{"compound": "CuGeAsTe", "space_group": "#160", "method": "r²SCAN+rVV10, at 300 K with vibrations", "vibrationally corrected r²SCAN volume at 300 K [A^3/atom]": 24.41}
{"compound": "KOsOCl₄", "space_group": "#2", "method": "GAM", "magnetic moment per atom [μ_B/atom]": 0.14}
{"compound": "Au₂SiS₃", "space_group": "#36", "method": "HSE06+D3", "lowest zone-centre optic mode frequency (negative when imaginary) [cm⁻¹]": 35.39}
{"compound": "La₃Cu₂In₉", "space_group": "#71", "method": "r2SCAN", "unscreened plasma energy of the conduction electrons [eV]": 3.46, "minimum principal-axis bare plasma energy ħω_p,min [eV]": 2.67, "position of the lowest plasmon resonance [eV]": 11.79, "negative of the ratio of the real to the imaginary part of the permittivity at 633 nm": 0.15, "solar absorptance of an opaque sample [%]": 38, "daylight transmittance of a 10 nm film [%]": 20}